LiMnScF6 [P-31c] by r2SCAN+U => electron effective mass m* 14.00 m0
CsLiSO4 [P21/c] by r²SCAN => electron effective mass m* 0.54 m0